Computed values

CaMnO2 (space group R-3m) / DFT (PBE) (remark: not the ground state) / conventional cell volume (hexagonal axes): 150.5 Å³ / number of atoms in the cell: 12